DFT results

Crystal	Space group	Functional	Absorption cross section per unit volume of a small sphere in water from 400 to 700 nm [μm²/μm³]	Absorption cross section per unit volume of a small sphere in water from 700 to 1350 nm [μm²/μm³]
CaPdGa4	Pmma	r2SCAN meta-GGA	10	3.0
LiSrGe2	No. 62	r2SCAN meta-GGA	11	8.9
LiPdPt6	No. 225	r2SCAN meta-GGA	13	2.1
YCoAl5	No. 123	r2SCAN meta-GGA	12	6.2
Ti4ZnGaC2	No. 187	r2SCAN meta-GGA	14	6.7
Ta5Nb6Pd	Immm	r2SCAN meta-GGA	14	3.4
NbPd12Cu3	P4/mmm	r2SCAN meta-GGA	14	3.3
double perovskite Sr2CuOsO6	-	r2SCAN+U	6.5	3.0
SrRu2Ge2	No. 139	r2SCAN meta-GGA	16	8.0
La3Pt2P4	No. 12	r2SCAN meta-GGA	14	6.8
Y6Rh2Ge	No. 71	r2SCAN meta-GGA	16	5.6
LaYRh2B2N2	No. 99	r2SCAN meta-GGA	15	9.2
LaPd2AlSn	No. 129	r2SCAN meta-GGA	27	4.7
Pd3Ga	No. 140	r2SCAN meta-GGA	17	4.7
BaMgZn	No. 14	r2SCAN meta-GGA	28	5.1
L21 Ni2ZrSn	-	r2SCAN meta-GGA	10	6.5